Calculated properties

We ran r2SCAN+rVV10 with HSE06 band edges on rhombohedral Ba₃As₂O₈(01-12) covered by B1 potassium fluoride (100) and found that its valence band lineup (KF measured from Ba₃As₂O₈) is -1.61 eV and its conduction band lineup (KF measured from Ba₃As₂O₈) is 0.523 eV. When C2/c VS4(010) on P63/mmc BN(0001) is calculated with r2SCAN+rVV10 with HSE06 band edges, the valence band lineup (VS₄ measured from BN) is 1.55 eV and the conduction band lineup (VS₄ measured from BN) is -2.41 eV. When cubic magnesium aluminate (110) covered by B1 lithium fluoride (100), coincidence cell 2 is calculated with r2SCAN+rVV10 with HSE06 band edges, the valence band lineup (LiF measured from MgAl₂O₄) is -2.47 eV and the conduction band lineup (LiF measured from MgAl₂O₄) is 2.11 eV. When I4/mmm Rb2HgO2(001) on F-43m InSb(100) is calculated with r2SCAN+rVV10 with HSE06 band edges, the valence band lineup (Rb₂HgO₂ measured from InSb) is -0.05 eV and the conduction band lineup (Rb₂HgO₂ measured from InSb) is 3.26 eV. When tetragonal SrTiN₂(001) covered by monoclinic Y₂MoO₆(100) is calculated with r2SCAN+rVV10 with HSE06 band edges, the valence band lineup (Y₂MoO₆ measured from SrTiN₂) is -2.46 eV and the conduction band lineup (Y₂MoO₆ measured from SrTiN₂) is -1.05 eV. When Ibam Ba2ZnBi2(010) on Fm-3m SrO(100) is calculated with r2SCAN+rVV10 with HSE06 band edges, the valence band lineup (Ba₂ZnBi₂ measured from SrO) is 3.28 eV and the conduction band lineup (Ba₂ZnBi₂ measured from SrO) is -1.46 eV. We ran r2SCAN+rVV10 with HSE06 band edges on rhombohedral indium monoselenide (0001) covered by hexagonal scandium oxysulfide (0001) and found that its valence band lineup (Sc₂O₂S measured from InSe) is -0.28 eV and its conduction band lineup (Sc₂O₂S measured from InSe) is 1.84 eV. We ran r2SCAN+rVV10 with HSE06 band edges on cubic magnesium sulfide (100) covered by orthorhombic Cs₂Se₃(010) and found that its valence band lineup (Cs₂Se₃ measured from MgS) is 0.538 eV and its conduction band lineup (Cs₂Se₃ measured from MgS) is -1.66 eV. When orthorhombic palladium diselenide (001) covered by tetragonal tin monoxide (001) is calculated with r2SCAN+rVV10 with HSE06 band edges, the valence band lineup (SnO measured from PdSe₂) is 0.06 eV. When tetragonal copper indium sulfide (103) covered by tetragonal copper gallium diselenide (103), coincidence cell 3 is calculated with r2SCAN+rVV10 with dielectric-dependent hybrid r2SCAN band edges (remark: not checked against measurements), the valence band lineup (CuGaSe₂ measured from CuInS₂) is 0.20 eV and the conduction band lineup (CuGaSe₂ measured from CuInS₂) is 0.36 eV. When Pm-3m KMnF3(100) on F-43m TaRuSb(100) is calculated with r2SCAN+rVV10 with HSE06 band edges, the valence band lineup (KMnF₃ measured from TaRuSb) is -2.00 eV and the conduction band lineup (KMnF₃ measured from TaRuSb) is 1.83 eV. When cubic zinc sulfide (111)A covered by wurtz-stannite Cu₂MgSiSe₄(010) is calculated with r2SCAN+rVV10 with HSE06 band edges, the valence band lineup (Cu₂MgSiSe₄ measured from ZnS) is 0.585 eV and the conduction band lineup (Cu₂MgSiSe₄ measured from ZnS) is -0.702 eV. When hexagonal BaAgSb(10-12) covered by wurtzite-stannite Cu₂MgSiS₄(110) is calculated with r2SCAN+rVV10 with HSE06 band edges, the valence band lineup (Cu₂MgSiS₄ measured from BaAgSb) is -1.84 eV and the conduction band lineup (Cu₂MgSiS₄ measured from BaAgSb) is 0.910 eV. When tetragonal copper gallium diselenide (101) covered by hexagonal InGaO₃(11-20) is calculated with r2SCAN+rVV10 with HSE06 band edges, the valence band lineup (InGaO₃ measured from CuGaSe₂) is -2.40 eV and the conduction band lineup (InGaO₃ measured from CuGaSe₂) is -0.465 eV. We ran r2SCAN+rVV10 with HSE06 band edges on tetragonal AlGaAs₂(001) [zincblende (100)] covered by tetragonal cadmium tin phosphide (100), coincidence cell 4 (remark: not checked against measurements) and found that its valence band lineup (CdSnP₂ measured from AlGaAs₂) is -0.17 eV and its conduction band lineup (CdSnP₂ measured from AlGaAs₂) is -0.72 eV. When cubic aluminum antimonide (110) covered by cubic Mg₃NF₃(100) is calculated with r2SCAN+rVV10 with HSE06 band edges, the valence band lineup (Mg₃NF₃ measured from AlSb) is -3.03 eV and the conduction band lineup (Mg₃NF₃ measured from AlSb) is 0.90 eV. When cubic gallium arsenide (110) covered by rutile-type cobalt(II) fluoride (100) is calculated with r2SCAN+rVV10 with HSE06 band edges, the valence band lineup (CoF₂ measured from GaAs) is -2.74 eV and the conduction band lineup (CoF₂ measured from GaAs) is 0.92 eV. When rhombohedral chromium(III) chloride (0001) covered by monoclinic InGa₃N₄(010) [wurtzite (11-20)] is calculated with r2SCAN+rVV10 with HSE06 band edges, the valence band lineup (InGa₃N₄ measured from CrCl₃) is 2.35 eV and the conduction band lineup (InGa₃N₄ measured from CrCl₃) is 0.627 eV. When tetragonal tin dioxide (101) covered by cubic barium magnesium tungstate (111), coincidence cell 2 is calculated with r2SCAN+rVV10 with HSE06 band edges, the valence band lineup (Ba₂MgWO₆ measured from SnO₂) is 1.45 eV and the conduction band lineup (Ba₂MgWO₆ measured from SnO₂) is 2.88 eV. When half-Heusler niobium iron antimonide (110) covered by cubic lanthanum aluminate (110) is calculated with r2SCAN+rVV10 with HSE06 band edges, the valence band lineup (LaAlO₃ measured from NbFeSb) is -3.18 eV and the conduction band lineup (LaAlO₃ measured from NbFeSb) is 0.435 eV. When I-42d ZnSnAs2(101) on I-42d CdSnP2(101), fit 3 is calculated with r2SCAN+rVV10 with HSE06 band edges (remark: not checked against measurements), the valence band lineup (ZnSnAs₂ measured from CdSnP₂) is 0.45 eV and the conduction band lineup (ZnSnAs₂ measured from CdSnP₂) is -0.10 eV. We ran r2SCAN+rVV10 with HSE06 band edges on cubic zinc telluride (110) covered by tetragonal strontium hydride bromide (001), coincidence cell 2 and found that its valence band lineup (SrHBr measured from ZnTe) is -1.52 eV and its conduction band lineup (SrHBr measured from ZnTe) is 1.23 eV. We ran r2SCAN+rVV10 with HSE06 band edges on hexagonal Al₄SiC₄(10-10) covered by hexagonal molybdenum disulfide (0001) and found that its valence band lineup (MoS₂ measured from Al₄SiC₄) is 0.17 eV and its conduction band lineup (MoS₂ measured from Al₄SiC₄) is -0.32 eV. When cubic gallium arsenide (111)A covered by rhombohedral Ge₄As₂Te₇(0001), coincidence cell 2 is calculated with r2SCAN+rVV10 with HSE06 band edges, the valence band lineup (Ge₄As₂Te₇ measured from GaAs) is -0.00526 eV and the conduction band lineup (Ge₄As₂Te₇ measured from GaAs) is -1.15 eV. When cubic indium antimonide (110) covered by tetragonal BST50(100) [perovskite (110)] is calculated with r2SCAN+rVV10 with HSE06 band edges, the valence band lineup (BaSrTi₂O₆ measured from InSb) is -3.30 eV and the conduction band lineup (BaSrTi₂O₆ measured from InSb) is -0.08 eV. We ran r2SCAN+rVV10 with HSE06 band edges on P2/c MgWO4(110) on I-42d CuBSe2(110) and found that its valence band lineup (MgWO₄ measured from CuBSe₂) is -3.53 eV and its conduction band lineup (MgWO₄ measured from CuBSe₂) is -1.06 eV. When anosovite-type tantalum(V) nitride (001) covered by cubic indium arsenide (110) is calculated with r2SCAN+rVV10 with HSE06 band edges, the valence band lineup (InAs measured from Ta₃N₅) is 0.862 eV and the conduction band lineup (InAs measured from Ta₃N₅) is -1.08 eV. When tetragonal silver aluminum selenide (101) covered by cuprite cuprous oxide (110) is calculated with r2SCAN+rVV10 with HSE06 band edges, the valence band lineup (Cu₂O measured from AgAlSe₂) is 0.946 eV and the conduction band lineup (Cu₂O measured from AgAlSe₂) is 0.586 eV. When orthorhombic barium zinc fluoride (010) covered by hexagonal molybdenum disulfide (0001) is calculated with r2SCAN+rVV10 with HSE06 band edges, the valence band lineup (MoS₂ measured from BaZnF₄) is 3.28 eV and the conduction band lineup (MoS₂ measured from BaZnF₄) is -2.44 eV. When C2/m BaBiO3(111) on Fm-3m NiO(100) is calculated with r2SCAN+rVV10 with HSE06 band edges, the valence band lineup (BaBiO₃ measured from NiO) is 0.71 eV and the conduction band lineup (BaBiO₃ measured from NiO) is -3.33 eV. We ran r2SCAN+rVV10 with HSE06 band edges on P63mc BeO(11-20) on Cmce Ba5Sb4(001) and found that its valence band lineup (BeO measured from Ba₅Sb₄) is -5.71 eV and its conduction band lineup (BeO measured from Ba₅Sb₄) is 3.17 eV. When orthorhombic osmium diphosphide (101) covered by orthorhombic ruthenium diphosphide (101) is calculated with r2SCAN+rVV10 with HSE06 band edges, the valence band lineup (RuP₂ measured from OsP₂) is 0.0841 eV and the conduction band lineup (RuP₂ measured from OsP₂) is -0.247 eV.